DFT results

CdPrAsO (P4/nmm, #129) was studied in HSE06+D3, where its conventional cell volume equals 155.4 Å³ and its number of formula units Z equals 2.